According to GGA-PBE, cubic CdSe$_{4}$Zn$_{3}$ (P$\bar{4}$3m) has a volume of the conventional unit cell of 199.7 Å³, a number of formula units Z of 1 and a volume per atom of 24.97 Å³.
At the r²SCAN level, trigonal CuF$_{6}$Ge (P$\bar{3}$1c) shows a unit cell volume (16 atoms) of 180.3 Å³.
At the r2SCAN+D3(BJ) level, trigonal PtS$_{3}$Se$_{3}$Sn$_{2}$ (P3m1) shows a unit cell volume of 206.8 Å³ and a number of formula units Z of 1.
At the DFT-LDA level, hexagonal CPb$_{2}$Si (P$\bar{6}$m2) shows a unit cell volume (Z = 1) of 96.43 Å³.
At the GGA-PBE level, cubic Nb$_{3}$Ti (Fm$\bar{3}$m) shows a conventional cell volume of 284.6 Å³ and a number of atoms in the cell of 16.
According to vdW-DF-cx, trigonal HfSe$_{7}$TeW$_{3}$ (P3m1) has a volume of the conventional unit cell (12 atoms) of 259.4 Å³.
According to GGA-PBEsol, HfZrO4 (Cm) has a unit-cell volume of 347.7 Å³ and a number of atoms in the cell of 24.
At the HSE level, La3Y2LuSb3P3 (Cm) shows a unit-cell volume of 676.3 Å³ and a number of formula units Z of 2.
According to r2SCAN+SOC, tetragonal In$_{3}$Sc$_{2}$Sr (P4/mmm) has a cell volume of 153.4 Å³ and a number of formula units Z of 1.
At the r²SCAN level, rhombohedral C$_{2}$Zr$_{3}$ (R$\bar{3}$c) shows a cell volume (hexagonal axes) of 464.5 Å³ and a number of atoms in the cell of 30.
According to rVV10, α-O has a volume of the conventional unit cell (4 atoms) of 69.15 Å³.
According to MACE-MPA-0 (machine-learned potential), monoclinic N$_{5}$Ta$_{3}$V (Cm) has a conventional cell volume (Z = 2) of 196.6 Å³ and a volume per atom of 10.92 Å³.
According to MACE-MPA-0 (machine-learned potential), tetragonal BiKO$_{6}$Sn$_{2}$ (P4/mmm) has a conventional cell volume (Z = 1) of 137.2 Å³.
According to SevenNet-0+D3(BJ) (machine-learned potential), rocksalt INa has a unit cell volume (8 atoms) of 253.3 Å³.
According to GGA-PBEsol, orthorhombic Si$_{2}$Ta$_{3}$Zr (Pmc2$_{1}$) has a cell volume V of 199.3 Å³ and a number of atoms in the cell of 12.
At the PET-MAD-S 1.6 (machine-learned potential) level, rhombohedral PTeY$_{2}$ (R$\bar{3}$m) shows a volume of the unit cell (hexagonal axes) of 315.9 Å³ and a number of atoms in the cell of 12.
At the rVV10 level, orthorhombic C$_{4}$H$_{10}$N$_{2}$O$_{4}$ (P2$_{1}$2$_{1}$2$_{1}$) shows a volume of the conventional unit cell of 631.9 Å³ and a number of formula units Z of 4.
According to r²SCAN, tetragonal Ge$_{2}$LaPtZn (P4/nmm) has a cell volume of 197.4 Å³ and a number of atoms in the cell of 10.
According to r2SCAN+rVV10, triclinic C$_{16}$H$_{14}$S$_{2}$ (P$\bar{1}$) has a unit cell volume of 574.1 Å³, a number of formula units Z of 2 and a volume per atom of 8.970 Å³.
At the r²SCAN level, orthorhombic Ga$_{4}$LaPd$_{2}$ (Pnma) shows a cell volume of 520.8 Å³ and a number of atoms in the cell of 28.
According to Stillinger-Weber (force field), trigonal Cd$_{2}$SSe (P3m1) has a unit cell volume of 104.9 Å³ and a number of atoms in the cell of 4.
According to r²SCAN, rhombohedral Ca$_{2}$GaSi$_{3}$ (R3m) has a unit cell volume (hexagonal axes) of 403.6 Å³, a number of atoms in the cell of 18 and a volume per atom of 22.42 Å³.
At the vdW-DF2 level, trigonal Br$_{2}$Cu (P$\bar{3}$m1) shows a volume of the unit cell (Z = 1) of 78.98 Å³ and a volume per atom of 26.33 Å³.
According to HISS, tetragonal AuBaSn$_{3}$ (I4mm) has a volume of the conventional unit cell of 282.0 Å³ and a number of formula units Z of 2.
According to HSE12, monoclinic Cu$_{21}$Ir$_{2}$Rh (P2/m) has a unit cell volume (24 atoms) of 294.6 Å³.
According to r²SCAN, orthorhombic Al$_{3}$Nb$_{12}$Sb (Pmmm) has a cell volume of 283.2 Å³ and a number of atoms in the cell of 16.
At the r2SCAN-L level, inverse perovskite InNSc$_{3}$ shows a unit cell volume (Z = 1) of 88.40 Å³.
At the r²SCAN level, tetragonal BaInPdSn$_{2}$ (I4mm) shows a unit-cell volume of 272.6 Å³ and a number of atoms in the cell of 10.
At the r²SCAN level, cubic SiSr$_{2}$ shows a unit cell volume (12 atoms) of 444.0 Å³.
According to vdW-DF-C09, cubic CH$_{4}$ (I$\bar{4}$3m) has a cell volume (Z = 2) of 92.11 Å³.
At the GGA-PBEsol level, BaPbAl4O8 (Pm) shows a cell volume V of 203.2 Å³, a number of atoms in the cell of 14 and a volume per atom of 14.52 Å³.
According to PET-OMAD-S (machine-learned potential), monoclinic Al$_{4}$AsPSb$_{2}$ (Cm) has a conventional cell volume of 401.1 Å³ and a number of formula units Z of 2.